HSE predicts that LiMn3CrO8 (R3m) has a largest magnitude of the magnetisation integrated over one Mn-centred atomic sphere of 2.70 μB and a largest magnitude of the magnetisation integrated over one Cr-centred atomic sphere of 2.44 μB.
HSE predicts that SnV3O8 (P1) has a largest magnitude of the magnetisation integrated over one V-centred atomic sphere of 0.81 μB.
HSE predicts that Sn2NbCl8 (C2/m) has a largest magnitude of the magnetisation integrated over one Nb-centred atomic sphere of 0.61 μB.
HSE gives elpasolite-type K2LiFeF6 (Fm-3m) a largest magnitude of the magnetisation integrated over one Fe-centred atomic sphere of 4.12 μB.